Computed values

DFT-r2SCAN gives Sr3LaCd4 in P4/mmm an electrons per atom (filled shells, La 5d) of 2.8, a band centre from the Fermi level (filled shells, La 5d) of -1.36 eV, an electrons per atom (filled shells, La 4f) of 0.1, a band centre from the Fermi level (filled shells, La 4f) of -0.78 eV, an electrons per atom (filled shells, Cd 4d) of 10 and a band centre from the Fermi level (filled shells, Cd 4d) of -8.93 eV.
DFT-r2SCAN gives FHoO3Se in No. 14 a mean electron mass of 1.60 m_e.
DFT-r2SCAN gives 2H-MoSe2 a density of 6.47 g/cm³, an energy above competing phases of -241 meV/atom and a cohesive energy of 4.31 eV/atom. In experiments on it, the density is 6.9 g/cm³ (hexagonal, 298 K) and the cohesive energy is 4.55 eV per atom (heats of formation).
DFT-r2SCAN gives AgAuIn3Sn in No. 25 (pressure: 4.5 GPa) a lowest optical phonon at the zone centre (negative if imaginary) of 49.99 cm⁻¹.
DFT-PBEsol predicts that cubic CaZrF6 in Fm-3m (+2.4% biaxial strain in the (001) plane, other dimensions held) has a lowest optical phonon at the zone centre (negative if imaginary) of 60.79 cm⁻¹, a mean electronic relative permittivity of 1.957, a long-wavelength refractive index (mean over directions) of 1.399 and a birefringence (extraordinary less ordinary index) of 0.000.
r2SCAN+U predicts that Y2NiF8 in C2/m has a density of 4.51 g/cm³ and an energy above competing phases of 49 meV/atom.
r2SCAN shifted to the HSE06 gap gives SrCa2PdO5 in Immm a calculated onset above band gap of 0.31 eV, an onset of direct absorption at 10 per μm of 2.62 eV, a direct absorption at 589 nm of 2.5 per μm and an efficiency of an ideal solar cell 0.5 μm thick by direct absorption of 21.1 %.
DFT-r2SCAN predicts that VMoCo6 in P-6m2 has a quadrupole coupling size (Mo) of 1.33 MHz and a highest NQR line (Mo) of 0.400 MHz.